When a KCl(110) (Fm-3m)/Zn2SnO4(100) (Imma) [spinel (110)] stack, fit 2 is calculated with r2SCAN+rVV10 with HSE06 band edges, the valence-band offset (KCl minus Zn2SnO4) is -1.26 eV and the conduction-band offset (KCl minus Zn2SnO4) is 2.52 eV.
We ran r2SCAN+rVV10 with HSE06 band edges on R-3 MgTiO3(0001) on P42/mnm MnO2(101) and found that its valence-band offset (MgTiO3 minus MnO2) is 0.63 eV and its conduction-band offset (MgTiO3 minus MnO2) is 4.12 eV.
When I-42d ZnSnSb2(100) on I-42d CuAlTe2(001), fit 2 is calculated with r2SCAN+rVV10 with HSE06 band edges (remark: not checked against measurements), the valence-band offset (ZnSnSb2 minus CuAlTe2) is 0.41 eV and the conduction-band offset (ZnSnSb2 minus CuAlTe2) is -1.34 eV.
When a MgF2(110) (P42/mnm)/Ba2ZnBi2(110) (Ibam) stack is calculated with r2SCAN+rVV10 with HSE06 band edges, the valence-band offset (MgF2 minus Ba2ZnBi2) is -8.36 eV and the conduction-band offset (MgF2 minus Ba2ZnBi2) is 1.24 eV.
We ran r2SCAN+rVV10 with HSE06 band edges on Fm-3m LiCl(100) on P21/m HfSe3(001) and found that its valence-band offset (LiCl minus HfSe3) is -2.01 eV and its conduction-band offset (LiCl minus HfSe3) is 5.05 eV.
When Fm-3m MgO(100) on Pnnm FeAs2(101) is calculated with r2SCAN+rVV10 with HSE06 band edges, the valence-band offset (MgO minus FeAs2) is -2.30 eV and the conduction-band offset (MgO minus FeAs2) is 3.07 eV.
When a KAlF4(102) (P4/mbm)/BiO2(100) (C2/c) stack is calculated with r2SCAN+rVV10 with HSE06 band edges, the valence-band offset (KAlF4 minus BiO2) is -3.77 eV and the conduction-band offset (KAlF4 minus BiO2) is 3.62 eV.
When a SrAgP(10-10) (P63/mmc)/MgSe(100) (Fm-3m) stack is calculated with r2SCAN+rVV10 with HSE06 band edges, the valence-band offset (SrAgP minus MgSe) is 1.91 eV and the conduction-band offset (SrAgP minus MgSe) is 0.31 eV.
We ran r2SCAN+rVV10 with HSE06 band edges on a ZnSe(110) (F-43m)/SrTiO3(100) (Pm-3m) stack, fit 3 and found that its valence-band offset (ZnSe minus SrTiO3) is 0.845 eV and its conduction-band offset (ZnSe minus SrTiO3) is -0.149 eV.
When an AlInN2(010) (Pmc21) [wurtzite (10-10)]/AlGa3N4(010) (Cm) [wurtzite (11-20)] stack is calculated with r2SCAN+rVV10 with HSE06 band edges, the valence-band offset (AlInN2 minus AlGa3N4) is 0.33 eV and the conduction-band offset (AlInN2 minus AlGa3N4) is -0.89 eV.
When a Cu2HgSiS4(010) (Pmn21)/Dy2O2Te(101) (I4/mmm) stack is calculated with r2SCAN+rVV10 with HSE06 band edges (remark: 4f levels left out), the valence-band offset (Cu2HgSiS4 minus Dy2O2Te) is -1.12 eV and the conduction-band offset (Cu2HgSiS4 minus Dy2O2Te) is -1.15 eV.
We ran r2SCAN+rVV10 with HSE06 band edges on a ThOSe(001) (P4/nmm)/CaSe(100) (Fm-3m) stack, fit 2 and found that its valence-band offset (ThOSe minus CaSe) is -1.09 eV and its conduction-band offset (ThOSe minus CaSe) is -2.62 eV.